Simulation summary

Crystal	Space group	System	Theory	Result
BaBi2O6	P-31m	Li on Bi's site	r2SCAN, against HSE06's band edges	donor ionization energy 0.98 eV; defect acceptor level above the valence band edge 2.74 eV; depth of the defect's deepest level from the nearer band edge 0.98 eV
tetragonal Al₅SiS₄	I4/m, no. 87	at 12 GPa	WC	DOS within ~0.2 eV of EF 0.256 states/eV per atom
monoclinic Y₆BiTe₅	C2/m, no. 12	-	r2SCAN+rVV10	dip position in the reflection spectrum 590 nm; reflectivity at the bottom of the spectral dip 15 %
trigonal CoBi₂O₆	P3̄1m, no. 162	-	PET-OMat-S (machine-learned potential)	lowest zone-center optical phonon frequency (negative if imaginary) 43.07 1/cm
tetragonal In₄AsP₃	I4̄2m, no. 121	(110) surface plane	r2SCAN+rVV10	E_surf 0.8 J m⁻²
rhombohedral RhAuGe₂	R3̄m, no. 166	-	r2SCAN	Rh-4d N(EF) per eV per Rh atom 0.95; Au-5d N(EF) per eV per Au atom 0.20; Ge-4s N(EF) per eV per Ge atom 0.033; Ge-4p N(EF) per eV per Ge atom 0.45
ZnScAlS4	Imma	-	r2SCAN	B/G 2.14; longitudinal sound velocity 6.57 km/s; sound velocity vT (shear mode) 3.53 km/s; average speed of sound 3.94 km/s; Debye temperature 437 K; minimum lattice thermal conductivity 1.1 W/(m·K)
monoclinic Lu₂ZrO₅	C2/m, no. 12	-	DD-r2SCANH with spin-orbit coupling	computed band gap Eg 5.9 eV
triclinic C₁₂H₈Br₂CoN₄	P1̄, no. 2	-	r2SCAN+rVV10	energy above the convex hull 285 meV atom⁻¹; E_coh 5.11 eV atom⁻¹; ρ 2.15 g/cm3
cubic LaScAgZn	F4̄3m, no. 216	-	r2SCAN	La 5d orbital occupancy per atom 2.9; lanthanum 5d band centre (filled states only, Fermi level at zero) -1.84 eV; La 4f orbital occupancy per atom 0.2; lanthanum 4f band centre (filled states only, Fermi level at zero) -1.39 eV; Sc 3d orbital occupancy per atom 1.7; scandium 3d band centre (filled states only, Fermi level at zero) -1.34 eV
trigonal Mo₃TiC₂Sn₂	P3m1, no. 156	-	PET-OMAD-S (machine-learned potential)	formation energy -0.3 eV atom⁻¹
hexagonal LaAuGe	P6₃mc, no. 186	-	r2SCAN	La RMS displacement per axis at 0 K 0.037 Å; Au RMS displacement per axis at 0 K 0.035 Å; Ge RMS displacement per axis at 0 K 0.044 Å
MnFe3In2O9	Cmcm	-	r2SCAN+U+rVV10	ρ 5.81 g/cm3; formation energy with respect to competing phases 46 meV atom⁻¹
rhombohedral ScPuO₄	R3̄m, no. 166	-	r2SCAN+U	mean Bader atomic volume of scandium 8.6 Å^3; mean Bader atomic volume of plutonium 13.8 Å^3; mean Bader atomic volume of oxygen 11.9 Å^3
orthorhombic Rb₂TlI₃	Immm, no. 71	+1.5% biaxial strain in the (001) plane	PBEsol	volume 47 Å³/atom
monoclinic Cd₂Zn₃Se₃S₂	P2₁, no. 4	-	HSE06	computed smallest valence-to-conduction band separation at the same k-point 2.28 eV; computed fundamental gap including spin–orbit effects 2.20 eV
hexagonal indium monosulfide	P6₃/mmc, no. 194	-	optB86b-vdW	sliding barrier ΔE_slide 1.64 meV/Å²; interlayer sliding barrier (at the harder gap if there are two) 1.64 meV/Å²
tetragonal GaAl₅P₆	P4̄m2, no. 115	at 4 GPa	evGW@r2SCAN	computed band gap Eg 2.4 eV
trigonal Mn₂C	P3̄1m, no. 162	(112̄1) surface plane	r2SCAN	WF 4.3 eV
Y8GeTe4Se3	R-3m	-	r2SCAN+rVV10	Y 4d orbital occupancy per atom 2.2; Ge 4s orbital occupancy per atom 1.3; germanium 4s band centre (filled states only, Fermi level at zero) -8.84 eV; Ge 4p orbital occupancy per atom 3.2; germanium 4p band centre (filled states only, Fermi level at zero) -2.35 eV; Te 5s orbital occupancy per atom 1.6
CsLiCl2F8	C2/m	-	r2SCAN	energy offset between the first and second valence bands 0.23 eV
tetragonal LaCoP	I4₁md, no. 109	-	r2SCAN	Im ε_inter at ħω = 3 eV 11; Im ε_inter at ħω = 5 eV 8.9
hexagonal YSH	P6₃/mmc, no. 194	+1% biaxial strain in the (11-20) plane	SCAN+rVV10	strain energy 1.455 meV atom⁻¹; average in-plane normal stress (+ tensile, − compressive) 2.091 GPa
tetragonal Ag₂NiSn	P4/mmm, no. 123	on the lattice of Cu2NiSn	PBEsol	magnetic moment 0.0 Bohr magnetons per atom